Computed values

At the r²SCAN level, Ba on the Sr site (Ba_Sr) in cubic perovskite cesium strontium trifluoride (sublattice concentration 1/8) shows a substitutional energy of 0.72 eV. At the HSE06 level, trigonal LaSc₂O₂N [#164] shows a calculated electronic band gap of 0.00 eV. According to r2SCAN+rVV10, monoclinic LiCrP₂S₆ [#15] has an in-plane conduction-band effective mass of 6.5 m₀, an n-type DOS effective mass of 5.7 m₀, an effective density of states for electrons at T = 300 K of 3.4e+20 per cm³, an energy offset of the next same-spin conduction band of 0.00 eV, a hole effective mass of 4.8 m₀ and an in-plane hole effective mass of 5.0 m₀. According to r2SCAN shifted to the HSE06 gap, Ta2RhIrGe2 [Pm] has a calculated absorption onset energy minus bandgap of 0.71 eV, a direct absorption onset at α = 10 μm⁻¹ of 2.61 eV, a direct optical absorption coefficient α at λ = 589 nm of 0.043 per μm and an ideal PCE at 0.5 μm absorber thickness (direct transitions only) of 10.9 %. According to r²SCAN, Na2WO4 [Fd-3m] (at 300 K) has a cutoff frequency for 50% of the phonon heat transport in 100 nm grains of 62 cm^-1 and a cutoff frequency for 90% of the phonon heat transport in 100 nm grains of 338 cm^-1. According to PBEsol, tetragonal HfZrZnIn [#139] (external pressure of 10 GPa) has a lowest optical phonon frequency at Γ (imaginary shown as negative) of 84.15 cm^-1. According to r2SCAN+rVV10, orthorhombic Cd(NO₃)(OH)·H₂O [#61] has an exfoliation energy normalised by in-plane area of 27.3 meV/Å², an exfoliation energy of 41 meV atom⁻¹, an exfoliation energy of the unrelaxed monolayer of 35.7 meV/Å², a monolayer E_vac − E_VBM of 7.75 eV and a monolayer electron affinity of 3.78 eV. At the r²SCAN level, hexagonal Nb₂PtZn₃ [#194] shows a N_4d(EF) of Nb in states/(eV·Nb atom) of 1.37, a N_5d(EF) of Pt in states/(eV·Pt atom) of 0.39 and a N_3d(EF) of Zn in states/(eV·Zn atom) of 0.022.